1. calcium hafnium molybdenum oxide Ca$_{2}$HfMoO$_{6}$ (No. 14): r2SCAN+U average vibrational frequency of the calcium atoms 207 cm⁻¹, average vibrational frequency of the hafnium atoms 164 cm⁻¹, average vibrational frequency of the molybdenum atoms 251 cm⁻¹, average vibrational frequency of the oxygen atoms 413 cm⁻¹
2. ThRu4P12 (Im-3): DFT (r2SCAN) average vibrational frequency of the thorium atoms 70 cm⁻¹, average vibrational frequency of the ruthenium atoms 227 cm⁻¹, average vibrational frequency of the phosphorus atoms 334 cm⁻¹
3. CoSb2O6 (P-31m): r2SCAN+U average vibrational frequency of the cobalt atoms 170 cm⁻¹, average vibrational frequency of the antimony atoms 240 cm⁻¹, average vibrational frequency of the oxygen atoms 481 cm⁻¹
4. α-AlCaF$_{5}$ (No. 15): DFT (r2SCAN) average vibrational frequency of the calcium atoms 239 cm⁻¹, average vibrational frequency of the aluminum atoms 460 cm⁻¹, average vibrational frequency of the fluorine atoms 314 cm⁻¹
5. α′-Ga$_{2}$S$_{3}$ (No. 9): DFT (r2SCAN) average vibrational frequency of the gallium atoms 180 cm⁻¹, average vibrational frequency of the sulfur atoms 262 cm⁻¹
6. gallium chromium vanadium oxide Ga$_{2}$CrVO$_{6}$ (No. 146): r2SCAN+U average vibrational frequency of the gallium atoms 224 cm⁻¹, average vibrational frequency of the chromium atoms 326 cm⁻¹, average vibrational frequency of the vanadium atoms 305 cm⁻¹, average vibrational frequency of the oxygen atoms 473 cm⁻¹
7. strontium zinc oxide Sr$_{2}$ZnO$_{3}$ (No. 15): DFT (r2SCAN) average vibrational frequency of the strontium atoms 140 cm⁻¹, average vibrational frequency of the zinc atoms 201 cm⁻¹, average vibrational frequency of the oxygen atoms 348 cm⁻¹
8. CuEuSeF (No. 129): DFT (r2SCAN) average vibrational frequency of the europium atoms 98 cm⁻¹, average vibrational frequency of the copper atoms 88 cm⁻¹, average vibrational frequency of the selenium atoms 139 cm⁻¹, average vibrational frequency of the fluorine atoms 254 cm⁻¹
9. D019 Ir$_{3}$Mo: DFT (r2SCAN) average vibrational frequency of the molybdenum atoms 212 cm⁻¹, average vibrational frequency of the iridium atoms 150 cm⁻¹
10. Rb2PtC2 (P-3m1): DFT (r2SCAN) average vibrational frequency of the rubidium atoms 72 cm⁻¹, average vibrational frequency of the platinum atoms 101 cm⁻¹, average vibrational frequency of the carbon atoms 644 cm⁻¹
11. aluminum titanium oxide Al$_{2}$TiO$_{5}$ (No. 36): DFT (r2SCAN) average vibrational frequency of the aluminum atoms 406 cm⁻¹, average vibrational frequency of the titanium atoms 351 cm⁻¹, average vibrational frequency of the oxygen atoms 491 cm⁻¹
12. LaPS$_{4}$ (No. 142): r2SCAN+rVV10 average vibrational frequency of the lanthanum atoms 106 cm⁻¹, average vibrational frequency of the phosphorus atoms 415 cm⁻¹, average vibrational frequency of the sulfur atoms 244 cm⁻¹
13. FeCuSr$_{2}$O$_{3}$S (No. 129): DFT (r2SCAN) average vibrational frequency of the strontium atoms 138 cm⁻¹, average vibrational frequency of the copper atoms 93 cm⁻¹, average vibrational frequency of the iron atoms 263 cm⁻¹, average vibrational frequency of the oxygen atoms 370 cm⁻¹, average vibrational frequency of the sulfur atoms 226 cm⁻¹
14. lead titanium oxide Pb$_{15}$TiO$_{17}$ (No. 25): r2SCAN+rVV10 average vibrational frequency of the lead atoms 93 cm⁻¹, average vibrational frequency of the titanium atoms 336 cm⁻¹, average vibrational frequency of the oxygen atoms 356 cm⁻¹
15. stannite-type ZnCu$_{2}$SiS$_{4}$: DFT (r2SCAN) average vibrational frequency of the copper atoms 121 cm⁻¹, average vibrational frequency of the zinc atoms 141 cm⁻¹, average vibrational frequency of the silicon atoms 377 cm⁻¹, average vibrational frequency of the sulfur atoms 287 cm⁻¹
16. Ti$_{3}$O$_{3}$N$_{2}$ (No. 63): DFT (r2SCAN) average vibrational frequency of the titanium atoms 293 cm⁻¹, average vibrational frequency of the oxygen atoms 425 cm⁻¹, average vibrational frequency of the nitrogen atoms 555 cm⁻¹
17. KFeH$_{2}$P$_{2}$O$_{6}$ (No. 186): r2SCAN+U average vibrational frequency of the potassium atoms 107 cm⁻¹, average vibrational frequency of the iron atoms 248 cm⁻¹, average vibrational frequency of the hydrogen atoms 1486 cm⁻¹, average vibrational frequency of the phosphorus atoms 586 cm⁻¹, average vibrational frequency of the oxygen atoms 475 cm⁻¹
18. InCuSeS (No. 24): DFT (r2SCAN) average vibrational frequency of the copper atoms 110 cm⁻¹, average vibrational frequency of the indium atoms 122 cm⁻¹, average vibrational frequency of the selenium atoms 156 cm⁻¹, average vibrational frequency of the sulfur atoms 259 cm⁻¹
19. ferroelastic Pb$_{3}$P$_{2}$O$_{8}$: r2SCAN+rVV10 average vibrational frequency of the lead atoms 72 cm⁻¹, average vibrational frequency of the phosphorus atoms 620 cm⁻¹, average vibrational frequency of the oxygen atoms 458 cm⁻¹
20. ScAgP$_{2}$O$_{7}$ (No. 14): DFT (r2SCAN) average vibrational frequency of the silver atoms 66 cm⁻¹, average vibrational frequency of the scandium atoms 289 cm⁻¹, average vibrational frequency of the phosphorus atoms 639 cm⁻¹, average vibrational frequency of the oxygen atoms 510 cm⁻¹
21. double perovskite ReCoCa$_{2}$O$_{6}$: r2SCAN+U average vibrational frequency of the calcium atoms 207 cm⁻¹, average vibrational frequency of the cobalt atoms 200 cm⁻¹, average vibrational frequency of the rhenium atoms 195 cm⁻¹, average vibrational frequency of the oxygen atoms 415 cm⁻¹
22. MnGeTeO$_{6}$ (No. 149): r2SCAN+U average vibrational frequency of the manganese atoms 165 cm⁻¹, average vibrational frequency of the germanium atoms 282 cm⁻¹, average vibrational frequency of the tellurium atoms 261 cm⁻¹, average vibrational frequency of the oxygen atoms 491 cm⁻¹
23. In$_{2}$SbAs (No. 115): r2SCAN+rVV10 phonon band centre 131 cm⁻¹, Debye temperature θ$_{D}$ from the average phonon frequency 251 K, largest phonon band gap 0 cm⁻¹, zero-point energy (ZPE) 24.3 meV/atom, gravimetric heat capacity at constant volume (298 K) 0.225 J/g·K
24. magnesium iron fluoride MgFeF$_{5}$ (No. 14): r2SCAN+U average vibrational frequency of the magnesium atoms 318 cm⁻¹, average vibrational frequency of the iron atoms 285 cm⁻¹, average vibrational frequency of the fluorine atoms 299 cm⁻¹
25. potassium mercury oxide K$_{2}$HgO$_{2}$ (No. 139): DFT (r2SCAN) average vibrational frequency of the potassium atoms 134 cm⁻¹, average vibrational frequency of the mercury atoms 86 cm⁻¹, average vibrational frequency of the oxygen atoms 340 cm⁻¹
26. calcium bismuth fluoride CaBiF$_{6}$ (No. 148): DFT (r2SCAN) phonon band centre 216 cm⁻¹, Debye temperature θ$_{D}$ from the average phonon frequency 415 K, largest phonon band gap 73 cm⁻¹, zero-point energy (ZPE) 40.3 meV/atom, gravimetric heat capacity at constant volume (298 K) 0.488 J/g·K
27. bismuth cadmium oxide BiCdO$_{3}$ (No. 146): DFT (r2SCAN) average vibrational frequency of the bismuth atoms 126 cm⁻¹, average vibrational frequency of the cadmium atoms 121 cm⁻¹, average vibrational frequency of the oxygen atoms 356 cm⁻¹
28. Ag$_{3}$SO$_{4}$F (No. 215): DFT (r2SCAN) average vibrational frequency of the silver atoms 70 cm⁻¹, average vibrational frequency of the sulfur atoms 655 cm⁻¹, average vibrational frequency of the oxygen atoms 480 cm⁻¹, average vibrational frequency of the fluorine atoms 198 cm⁻¹
29. InSrAsO (No. 186): DFT (r2SCAN) average vibrational frequency of the strontium atoms 117 cm⁻¹, average vibrational frequency of the indium atoms 137 cm⁻¹, average vibrational frequency of the arsenic atoms 160 cm⁻¹, average vibrational frequency of the oxygen atoms 341 cm⁻¹
30. MnCuTeS (No. 160): DFT (r2SCAN) average vibrational frequency of the copper atoms 138 cm⁻¹, average vibrational frequency of the manganese atoms 156 cm⁻¹, average vibrational frequency of the tellurium atoms 107 cm⁻¹, average vibrational frequency of the sulfur atoms 244 cm⁻¹
31. defect chalcopyrite ZnGa2S4 (I-4): DFT (r2SCAN) average vibrational frequency of the zinc atoms 147 cm⁻¹, average vibrational frequency of the gallium atoms 185 cm⁻¹, average vibrational frequency of the sulfur atoms 270 cm⁻¹
32. high-pressure clinoenstatite (MgSiO$_{3}$) (No. 15): DFT (r2SCAN) average vibrational frequency of the magnesium atoms 324 cm⁻¹, average vibrational frequency of the silicon atoms 589 cm⁻¹, average vibrational frequency of the oxygen atoms 530 cm⁻¹